As2Cr in Pnnm | r²SCAN | d ln μ/d ln V of the magnetic moment μ: 0.90 | K: 93.3 GPa
K3PuO4(OH)2·2H2O in P2_1/c | r²SCAN (remark: without LO-TO splitting) | highest phonon wavenumber at q = 0 (without LO–TO splitting): 3573 cm⁻¹
Y4In3Al in P4/mmm | r²SCAN | ρλ product along the least favorable axis: 38.6 ×10⁻¹⁶ Ω m²
Ba2GeSe in Cmcm | r²SCAN+rVV10 | density of states at the Fermi level: 0.21 per eV per atom
ReSTe in F-43m, 600 K | r²SCAN | Λ_median of heat-carrying phonons: 58 nm | v_median of heat-carrying phonons: 2.2 km s⁻¹ | median lifetime of heat-carrying phonons: 25 ps
Al2AsS4 in P4/nnc | r²SCAN | electron effective mass m*: 2.80 m₀
AgIn6NiPd4 in I4/mmm | SevenNet-0 (machine-learned potential) | lowest q = 0 optical phonon frequency ν_opt (minus sign if imaginary): -37.39 cm⁻¹
CuHoPb in P6_3mc | r²SCAN+SOC (remark: The undoped crystal's own electrons and holes change the coefficient by 10 μV/K or more up to 10²⁰ per cm³ at 300 K, up to 10²⁰ at 600 K and up to 10²¹ at 900 K, and the second set's often at heavier doping and lower temperature too. Those values, of which some even have their sign reversed, hang on the overlap, and on giving electrons and holes the same relaxation time. r2SCAN can close a real gap. In the DFT code and without spin-orbit coupling, HSE06 gives these bands no gap) | ratio of electrical conductivity to relaxation time at room temperature without doping: 76 ×10¹⁸ per Ω m s | ratio of electrical conductivity to relaxation time at 600 K without doping: 76 ×10¹⁸ per Ω m s | ratio of electrical conductivity to relaxation time at 900 K without doping: 77 ×10¹⁸ per Ω m s
MgNiRh2N in P4/mmm | r²SCAN | E_form: -0.21 eV atom⁻¹
ZrPd4Pt in Cmmm | r²SCAN | density of states at the Fermi level: 0.39 per eV per atom
amorphous Si64Al36 oxynitride with 52% N | r²SCAN+rVV10 (remark: a learned potential made the glass) | harmonic phonon specific heat at 100 K: 0.200 J/g·K | harmonic phonon specific heat at 150 K: 0.359 J/g·K | harmonic phonon specific heat at 200 K: 0.502 J/g·K | harmonic phonon specific heat at 250 K: 0.625 J/g·K | harmonic phonon specific heat at room temperature: 0.727 J/g·K | harmonic phonon specific heat at 400 K: 0.879 J/g·K
Co2HfZr in Cmcm | r²SCAN | μ_0M_s: 0.35 T | Fermi-level spin polarization: 58 %
CuO7Y4 in C2/m | r²SCAN | bulk elastic modulus: 143 GPa
HKNa2O2 in I4mm, O vacancy defect, 2a position (0, 0, 0.36), optimal growth conditions for forming this defect | r²SCAN with HSE06 band edges (remark: further charges may be stable) | defect formation energy at the valence band maximum (q = +2): -2.92 eV | defect formation energy at the valence band maximum (q = +1): -1.27 eV | defect formation energy at the valence band maximum (q = 0): 0.84 eV
In4SbSe3 in I4/mmm | r²SCAN+rVV10 | E_form: -0.48 eV atom⁻¹
F2O2Rb2 in P2_1/c | HSE | largest unsigned sphere-projected magnetic moment among oxygen sites: 0.56 μ_B
AsMg2P3Si2 in C2, substitutional vanadium on the Mg site | r²SCAN with HSE06 band edges | zero-phonon line for hole capture in charge state 0: 0.98 eV | relaxation energy for hole capture in charge state 0: 0.25 eV | mean phonon energy E_ph for capture of a hole by the 0 charge state: 30 meV | lower-bound Huang-Rhys factor for capture of a hole by the defect with charge 0: 8.3 | crossing-point barrier for nonradiative multiphonon hole capture by the center in charge state 0: 0.53 eV | luminescence band maximum for radiative capture of a hole by the defect with charge 0: 0.73 eV
BrCs4H2I in P2/m | r²SCAN+rVV10 | number of 5p electrons per cesium atom in filled states: 6.0 | occupied Cs 5p band centre relative to the VBM: -8.08 eV | number of 1s electrons per hydrogen atom in filled states: 1.6 | occupied H 1s band centre relative to the VBM: -0.16 eV | number of 5p electrons per iodine atom in filled states: 5.7 | occupied I 5p band centre relative to the VBM: -1.61 eV
SnSe2 in I-42d | r²SCAN | cell length a: 6.093 Å | c: 10.50 Å | ρ_calc: 4.713 g/cm³ | average nearest-neighbor distance ⟨d_NN⟩: 2.548 Å | mean nearest-neighbour (NN) distance of selenium for a coordination number of 2: 2.548 Å [measured: SnSe2 (trigonal, P-3m1): density = 6.01 g/cm³]
B2 CoFe in Pm-3m, dilute Mg impurity | r²SCAN (remark: it replaces Fe; with a chemical potential of -0.43 eV for the replaced atom) | ΔH_sol (elemental solute reference): 0.26 eV
C2SbSc3 in P6_3/mmc, substitutional Hf on the Sc site (3-fold site), site fraction 1/18 | optB88-vdW (remark: doubtful: it includes the strain energy of another functional's geometry) | substitution energy: -1.10 eV
C2GaO2ScY2 in P2/m | GGA-PBEsol | hole eff. mass (directional harmonic avg.): 0.689 m₀ | excess enthalpy over a mechanical mixture of R-3m YScCO and R-3m YGaCO: 38.5 meV/atom
BMgPd3 in P4/mbm | r²SCAN | interband ε_2 averaged over 800–2500 nm: 23
Cr2Gd4MgMnO12 in P-1 | r²SCAN+U | energy relative to competing phases: 29 meV/atom